DFT results

Q: What does r2SCAN+rVV10 give for Na3W2O7 in P42/mnm, tetragonal?
A: The contrast of the reflectance between polarisations at 633 nm is 14 points.